r²SCAN predicts that Rb2HfF6 (P-3m1) has a rigidity modulus of 15 GPa and a tensile modulus of 38 GPa. HSE06 gives antisite Se on the As sublattice in orthorhombic As3Ga5Se3 (Pmm2, #25) (site 2g at 0 0.17 0.76) a (+/0) charge transition level above the VBM of 1.46 eV and a (+/0) charge transition level below the CBM of 0.01 eV. r²SCAN predicts that tetragonal Au4Ba2Si3Zn (P-4m2, #115) has a distance between the nearest gold and silicon atoms of 2.61 Å, a distance between the nearest gold and zinc atoms of 2.61 Å and a distance between the nearest barium and zinc atoms of 3.44 Å. r²SCAN gives tetragonal Cr4RhTa5 (P4/mmm, #123) a net spin moment of 0.17 μB/atom.